DFT results

crystal	space group	system	functional	remark	result
trirutile Ta2VO6	-	Sn on the vanadium site, site fraction 1/4	r²SCAN+rVV10	not the ground state	total magnetic moment per cell 9 μB; maximum local spin moment 2.221 μB
Bi2CuF12	P-1	-	r²SCAN+rVV10	-	highest phonon frequency ω_max 613 cm-1; ω_LO,max at Γ 613 cm-1; mean phonon frequency 267 cm-1; Θ_D from the first moment of the phonon DOS 513 K; largest gap in the phonon spectrum 43 cm-1; energy of zero-point lattice vibrations 49.7 meV per atom
InSbTe2Se	P21/m	-	rVV10	-	highest Gamma-point phonon wavenumber of the calculated cell 197.1 cm-1
Pm-3m FeCo(110) on C2/m Y2Si2O7(110)	-	-	r²SCAN+rVV10	this method failed a lab check: work of separation	W_sep 1.13 J m⁻²
Nb2Pd	Fmmm	-	HSE06 hybrid DFT	-	calculated E_gap 0.00 eV
Bi2OS2	P4/nmm	temperature: 300, carriers: electrons, doping: 19	AMSET in r²SCAN with spin-orbit coupling	-	AMSET thermopower at n = 10¹⁹ cm⁻³ and T = 300 K -250 μV K⁻¹
Sr2Cu2NiO2Se2	I4/mmm	-	r2SCAN meta-GGA	-	volume per atom 16.7 Å³ per atom
Ca2V3O8	C2/m	-	r²SCAN+U	the magnetic order is undecided	net magnetic moment μ 0.23 μB per atom